Computed values

r2SCAN+U+rVV10 predicts that RbPbCoCl5 (C2/c) has a distance to the next valence band of its spin of 0.15 eV.
r2SCAN+U gives Cs3CrF6 (C2/m) a distance to the next valence band of its spin of 0.00 eV and a distance to the valence top of the other spin of 2.23 eV.